DFT results

In5Zn8Mg7N5S15 in Pmc21 by r²SCAN => magnetic moment 0.00 μB per formula unit
AlYN2 in Pna21 by HSE06 => magnetic moment 0.00 μB per formula unit
Zn4FeHf5 in P4/mmm by GGA-PBEsol => magnetic moment 0.48 μB per formula unit
MoAg6F12 in R-3 by r²SCAN => magnetic moment 0.00 μB per formula unit
YSc2Mg in P4/mmm by r²SCAN => magnetic moment 0.00 μB per formula unit
NiSrBaF6 in P3m1 by mBJ (remark: another spin order may be lower) => magnetic moment 2.00 μB per formula unit
FeCuCaGe2 in I-4m2 by PBEsol+SOC (remark: not the ground state) => magnetic moment 2.08 μB per formula unit
NiFe3 in P2/m by LDA (VWN) => magnetic moment 7.82 μB per formula unit
lacunar spinel GaV4Se8 in F-43m by HSE06 => magnetic moment 5.00 μB per formula unit
UFeSi in Pnma by r²SCAN => magnetic moment 0.53 μB per formula unit
K2AgP in Cmcm by r²SCAN => magnetic moment 0.00 μB per formula unit
BeGa2O4 in Pnma by r²SCAN+rVV10 => magnetic moment 0.00 μB per formula unit
Mn2SbO5 in P-1 by PBE+U (remark: another spin order may be lower) => magnetic moment 7.00 μB per formula unit
MoVTi3 in P21/m by r²SCAN => magnetic moment 0.00 μB per formula unit
CrS2 in Fd-3m by r²SCAN => magnetic moment 2.11 μB per formula unit
In2HgTe in R-3m by r²SCAN+rVV10 => magnetic moment 0.00 μB per formula unit
Pt5Cr in P4/mmm by GGA-PBEsol => magnetic moment 0.44 μB per formula unit
L21 HfCo2Si by r²SCAN => magnetic moment 2.0 μB per formula unit
CaPb9Co2 in P6/mmm by LDA => magnetic moment 0.00 μB per formula unit
MoBa2O3F4 in Cc by r²SCAN => magnetic moment 0.00 μB per formula unit
Al2Hf6O in I4/mmm by r²SCAN => magnetic moment 0.00 μB per formula unit
GaIrTaLi in F-43m by r²SCAN => magnetic moment 0.00 μB per formula unit
CrGe2SeS2 in Immm by GGA-PBEsol (remark: another spin order may be lower) => magnetic moment 4.00 μB per formula unit
half-Heusler MnLiAs by r²SCAN => magnetic moment 0.00 μB per formula unit